Simulation summary

Crystal & Symmetry & Case & Method & γel [mJ/(mol K²)] \\
\hline
HfRh2Cu & Fm-3m & - & PBEsol+DMFT & 7.588 \\
PdAu4Ag & F-43m & - & PBEsol+DMFT & 4.008 \\
NbRuAl & Cmcm & - & PBEsol+DMFT & 3.495 \\
MgVRh4Ga2 & P4/mmm & - & PBEsol+DMFT & 25.312 \\
Zr3Ti3GaBi2 & P-62m & - & PBEsol+DMFT & 5.373 \\
LaPdPtGe2 & F222 & I-4m2-ordered & PBEsol+DMFT & 6.480 \\
W5Ta4Co & P4/mmm & at the lattice parameters of Nb5Ta4Co & PBEsol+DMFT & 48.24 \\
Ni2AsSe2 & - & two-dimensional crystal & PBEsol+DMFT & 6.395 \\